First-principles data

* In2Ga2AlSb3As2 in Cm: MACE-MPA-0 (machine-learned potential) cell volume 593.1 Å³, number of formula units Z 2
* Pt2Ni in I4/mmm: DFT-LDA unit cell volume (6 atoms) 79.37 Å³
* lutetium orthotantalate in P21: r2SCAN meta-GGA volume of the unit cell (12 atoms) 138.8 Å³, volume per atom 11.57 Å³
* AgHgSeBr in Pmma: r2SCAN+rVV10 volume of the conventional unit cell 438.2 Å³, number of atoms in the cell 16, volume per atom 27.39 Å³
* chalcopyrite silver aluminium diselenide: HSE06+D3 conventional cell volume (16 atoms) 378.6 Å³, volume per atom 23.66 Å³
* Sc4YAl2N7 in R3m: PET-OMat-S+D3(BJ) (machine-learned potential) unit cell volume (hexagonal axes, Z = 3) 453.5 Å³
* Al2CTe in I-42d: HSE06+D3 unit cell volume (16 atoms) 286.2 Å³
* ScMg6Ag in P-6m2: r2SCAN meta-GGA unit cell volume 174.0 Å³, number of atoms in the cell 8, volume per atom 21.75 Å³
* Pt3PdCoNiSi6 in Pm: r2SCAN meta-GGA volume of the conventional unit cell 160.5 Å³, number of atoms in the cell 12
* MgHg2ZnTeS3 in Cm: DFT (PBEsol) cell volume V 400.9 Å³, number of atoms in the cell 16
* CeSbSe in P4/nmm: r2SCAN meta-GGA conventional cell volume 164.6 Å³, number of formula units Z 2
* CsInBiSb in Pc: r2SCAN+rVV10 unit cell volume 683.2 Å³, number of atoms in the cell 16